According to PBEsol+DMFT, OsNi6Cu in P4/mmm, no. 123 has an electronic heat capacity coefficient γ of 26.368 mJ/(mol K²). At the PET-OMAD-S (machine-learned potential) level, ZrTi2Os3 in P-3m1, no. 164 shows a mean linear thermal expansion coefficient at 300 K of 6.575 10⁻⁶/K, a mean Grüneisen parameter at 300 K of 1.748, a heat capacity at constant pressure at 300 K of 140.64 J/(mol K) and an entropy at 298.15 K of 183.54 J/(mol K). At the DFT (r2SCAN) level, MgCuGe in I4/mmm, no. 139 shows an energy above hull of 35 meV/atom, a cohesive energy of 3.33 eV/atom, a states at Fermi level of 0.24 per eV per atom, an unenhanced Sommerfeld coefficient of 1.68 mJ/(mol K²) and a density of 5.40 g/cm³. At the r²SCAN+rVV10 level, NdSe2 in P21/c shows a vibrational entropy (50 K) of 14.7 J/(mol K), a vibrational entropy (100 K) of 45.0 J/(mol K), a vibrational entropy (200 K) of 89.1 J/(mol K), a vibrational entropy (298 K) of 117.6 J/(mol K), a vibrational entropy (600 K) of 168.9 J/(mol K) and a vibrational entropy (1000 K) of 207.0 J/(mol K). According to DFT (r2SCAN), Sr2PtSbO6 in C2/m has a vibrational entropy (50 K) of 18 J/(mol K), a vibrational entropy (100 K) of 64 J/(mol K), a vibrational entropy (200 K) of 153 J/(mol K), a vibrational entropy (298 K) of 225 J/(mol K), a vibrational entropy (600 K) of 378 J/(mol K) and a vibrational entropy (1000 K) of 500 J/(mol K). At the DFT (r2SCAN) level, Ca3Mg12Rh4 in P63/mmc shows an energy above hull of 8 meV/atom, a cohesive energy of 2.88 eV/atom, a states at Fermi level of 0.47 per eV per atom, an unenhanced Sommerfeld coefficient of 21.3 mJ/(mol K²) and a density of 3.47 g/cm³. According to DFT (r2SCAN), BaCoPdSb2 in P4/nmm, no. 129 has an energy above hull of 124 meV/atom, a cohesive energy of 3.79 eV/atom, a states at Fermi level of 0.44 per eV per atom, an unenhanced Sommerfeld coefficient of 5.15 mJ/(mol K²), a density of 7.53 g/cm³ and a formation energy with spin-orbit coupling of -0.598 eV/atom. According to DFT (LDA), RhIrAl2 in Fm-3m, no. 225 has a lowest optical phonon at the zone centre (negative if imaginary) of 185.2 cm⁻¹, a mean linear thermal expansion coefficient at 300 K of 8.057 10⁻⁶/K, a mean Grüneisen parameter at 300 K of 2.055, a heat capacity at constant pressure at 300 K of 90.80 J/(mol K) and an entropy at 298.15 K of 104.64 J/(mol K). According to r²SCAN+rVV10, Ag3TaSe3S in R3m has an isochoric heat capacity (50 K) of 81.6 J/(mol K), an isochoric heat capacity (100 K) of 137.6 J/(mol K), an isochoric heat capacity (200 K) of 177.6 J/(mol K), an isochoric heat capacity (298 K) of 188.8 J/(mol K), an isochoric heat capacity (600 K) of 196.8 J/(mol K) and an isochoric heat capacity (1000 K) of 198.4 J/(mol K). According to DFT (r2SCAN), Y12Ni5Sn in Immm, no. 71 has an energy above hull of 0.0 meV/atom, a cohesive energy of 4.58 eV/atom, a states at Fermi level of 0.89 per eV per atom, an unenhanced Sommerfeld coefficient of 37.6 mJ/(mol K²), a density of 5.48 g/cm³ and a formation energy with spin-orbit coupling of -0.357 eV/atom. At the PET-MAD, harmonic, on a structure that the potential relaxed and DFT didn't level, HfWO5 in P-1 shows a ratio of the lowest phonon gap's upper edge to its lower (1 if there is no gap) by a learned potential of 1, a zero-point energy by a learned potential of 69.6 meV per atom and a vibrational entropy at 298 K by a learned potential of 138.6 J/(mol K). At the DFT (r2SCAN) level, Nd3Ir in Pnma, no. 62 shows an energy above hull of 1 meV/atom, a states at Fermi level of 1.00 per eV per atom, an unenhanced Sommerfeld coefficient of 9.48 mJ/(mol K²), a density of 8.68 g/cm³, a net moment without 4f moments of 0.36 μB per formula unit and a formation energy with spin-orbit coupling of -0.510 eV/atom. At the DFT (r2SCAN) level, Mg3ZrRh3 in Cmmm shows an energy above hull of 100 meV/atom, a cohesive energy of 4.45 eV/atom, a states at Fermi level of 0.33 per eV per atom, an unenhanced Sommerfeld coefficient of 5.46 mJ/(mol K²) and a density of 6.38 g/cm³. According to PBEsol+DMFT, MoPt2-type VPt2 has an electronic heat capacity coefficient γ of 6.282 mJ/(mol K²). At the DFT (r2SCAN) level, CaNbO3 in Imma, no. 74 shows an energy above hull of 81 meV/atom, a cohesive energy of 6.45 eV/atom, a states at Fermi level of 0.32 per eV per atom, an unenhanced Sommerfeld coefficient of 3.80 mJ/(mol K²) and a density of 4.87 g/cm³. According to DFT (r2SCAN), MgNbPt6 in P4/mmm has an energy above hull of 0.0 meV/atom, a cohesive energy of 6.01 eV/atom, a states at Fermi level of 0.49 per eV per atom, an unenhanced Sommerfeld coefficient of 9.12 mJ/(mol K²), a density of 17.36 g/cm³ and a formation energy with spin-orbit coupling of -0.708 eV/atom. According to PET-OMAD-S (machine-learned potential), LaInSe2 in Amm2, no. 38 has a lowest optical phonon at the zone centre (negative if imaginary) of 29.96 cm⁻¹, a mean linear thermal expansion coefficient at 300 K of 15.39 10⁻⁶/K, a mean Grüneisen parameter at 300 K of 1.560, a heat capacity at constant pressure at 300 K of 99.64 J/(mol K) and an entropy at 298.15 K of 180.32 J/(mol K). According to DFT (r2SCAN), SrMg5Cu2 in Immm, no. 71 has an energy above hull of 46 meV/atom, a cohesive energy of 2.33 eV/atom, a states at Fermi level of 0.51 per eV per atom, an unenhanced Sommerfeld coefficient of 9.68 mJ/(mol K²) and a density of 3.08 g/cm³. At the DFT (r2SCAN) level, La3AuIn3Ge2 in P-62m, no. 189 shows an energy above hull of 24 meV/atom, a cohesive energy of 4.14 eV/atom, a states at Fermi level of 0.58 per eV per atom, an unenhanced Sommerfeld coefficient of 12.24 mJ/(mol K²), a density of 7.98 g/cm³ and a formation energy with spin-orbit coupling of -0.795 eV/atom. According to DFT (r2SCAN), Na2CuScF7 in Pnma, no. 62 has an isochoric heat capacity (50 K) of 44 J/(mol K), an isochoric heat capacity (100 K) of 120 J/(mol K), an isochoric heat capacity (200 K) of 204 J/(mol K), an isochoric heat capacity (298 K) of 236 J/(mol K), an isochoric heat capacity (600 K) of 264 J/(mol K) and an isochoric heat capacity (1000 K) of 271 J/(mol K). At the DFT (r2SCAN) level, D022 NbAl3 in I4/mmm, no. 139 shows a lowest optical phonon at the zone centre (negative if imaginary) of 175.0 cm⁻¹, a mean linear thermal expansion coefficient at 300 K of 8.300 10⁻⁶/K, a thermal expansion coefficient across the c axis at 300 K of 7.737 10⁻⁶/K, a thermal expansion coefficient along the c axis at 300 K of 9.425 10⁻⁶/K, a mean Grüneisen parameter at 300 K of 1.487 and a heat capacity at constant pressure at 300 K of 87.84 J/(mol K). According to DFT (r2SCAN), Nb6GeSb in Pm-3, no. 200 has an energy above hull of 40 meV/atom, a cohesive energy of 5.96 eV/atom, a states at Fermi level of 1.23 per eV per atom, an unenhanced Sommerfeld coefficient of 23.28 mJ/(mol K²), a density of 8.79 g/cm³ and a formation energy with spin-orbit coupling of -0.333 eV/atom. At the DFT (r2SCAN) level, Ag8Zn3In2 in P2/m shows an energy above hull of 74 meV/atom, a cohesive energy of 2.45 eV/atom, a states at Fermi level of 0.30 per eV per atom, an unenhanced Sommerfeld coefficient of 9.1 mJ/(mol K²) and a density of 9.20 g/cm³. At the PBEsol+DMFT level, YRu in P63/mmc shows an electronic heat capacity coefficient γ of 2.134 mJ/(mol K²).